## BaScAuS3 (No. 63)
r2SCAN results
volume of the conventional unit cell: 549.3 Å³
number of formula units Z: 4

## Na2TaVO6 (No. 146)
LDA results
cell volume (hexagonal axes): 323.5 Å³
number of atoms in the cell: 30

## LaZnTl (P63/mmc)
r2SCAN results
unit-cell volume (6 atoms): 157.4 Å³

## Sn2SiGeO8 (No. 44)
rigid-ion Morse (force field) results
cell volume V: 250.8 Å³
number of formula units Z: 2

## Ga2SbBi (No. 160)
PET-OMat-S (machine-learned potential) results
volume of the conventional unit cell (hexagonal axes): 382.8 Å³
number of atoms in the cell: 12

## Fe2Co4GePb (No. 123)
PBEsol results
unit cell volume (Z = 1): 98.08 Å³

## C28H30O2S2 (No. 2)
rVV10 results
cell volume: 570.0 Å³
number of formula units Z: 1

## Rb3CeY2Te6 (No. 12)
r2SCAN+rVV10 results
cell volume V (24 atoms): 906.7 Å³

## Ti3C (No. 187)
r2SCAN results
cell volume V: 228.5 Å³
number of formula units Z: 4
volume per atom: 14.28 Å³

## Sr4AsSe2I (P2/m)
r2SCAN results
cell volume (8 atoms): 264.4 Å³
volume per atom: 33.05 Å³

## KYS2 (No. 166)
PBE results
unit cell volume (hexagonal axes, Z = 3): 314.1 Å³

## Li6Ir2Ga (No. 166)
r2SCAN results
volume of the conventional unit cell (hexagonal axes): 363.4 Å³
number of formula units Z: 3

## AuCrTe2 (R-3m)
r2SCAN results
unit cell volume (hexagonal axes): 340.9 Å³
number of atoms in the cell: 12
volume per atom: 28.41 Å³

## MgO (P42/mnm)
PBEsol results
volume of the unit cell (8 atoms): 99.48 Å³

## Sr4Bi3 (No. 220)
PET-OMat-S (machine-learned potential) results
unit cell volume: 1072 Å³
number of atoms in the cell: 28

## HfZr4Se10 (No. 166)
r2SCAN results
unit cell volume (hexagonal axes): 1008 Å³
number of formula units Z: 3

## MgScAu2Si2 (No. 187)
LDA results
unit-cell volume (6 atoms): 100.8 Å³
volume per atom: 16.80 Å³

## sodium tetraiodoaluminate (No. 19)
r2SCAN+rVV10 results
unit cell volume: 930.7 Å³
number of atoms in the cell: 24

## rammelsbergite (nickel diarsenide)
PBEsol results
conventional cell volume (Z = 2): 95.94 Å³

## ScAl2BN4 (P2/m)
r2SCAN results
unit-cell volume: 70.13 Å³
number of atoms in the cell: 8

## PbSn2Mg2Te5 (No. 107)
HSE06 results
unit-cell volume: 608.9 Å³
number of atoms in the cell: 20

## TiMoGa6 (Cmcm)
r2SCAN results
unit cell volume (32 atoms): 488.6 Å³

## PtAu4 (No. 87)
r2SCAN results
conventional cell volume (Z = 2): 170.2 Å³

## Ni4Cu5Sn3 (No. 156)
PBEsol results
cell volume V: 157.6 Å³
number of atoms in the cell: 12

## InAl2As2Sb (No. 119)
r2SCAN+D4+SOC results
unit cell volume: 318.1 Å³
number of atoms in the cell: 12

## PtNi4Cu4 (No. 139)
PET-OMat-S (machine-learned potential) results
unit cell volume (Z = 2): 211.6 Å³

## TiCoCl6 (No. 146)
optB88-vdW results
unit cell volume (hexagonal axes): 513.2 Å³
number of atoms in the cell: 24
volume per atom: 21.38 Å³

## ordered LiI0.125Cl0.875 (No. 225)
SevenNet-0 (machine-learned potential) results
unit cell volume (64 atoms): 1160 Å³
volume per atom: 18.12 Å³

## Fr6Te2SeS (P3)
PET-MAD-S 1.6 (machine-learned potential) results
unit-cell volume: 470.2 Å³
number of formula units Z: 1

## NaCuCdF6 (No. 163)
r2SCAN results
volume of the unit cell: 238.7 Å³
number of formula units Z: 2

## Sr2Pd2SiP (No. 187)
r2SCAN results
unit cell volume: 137.3 Å³
number of formula units Z: 1

## CaCu3SiGe3O12 (No. 148)
B3LYP results
cell volume V (hexagonal axes): 561.9 Å³
number of atoms in the cell: 60
volume per atom: 9.365 Å³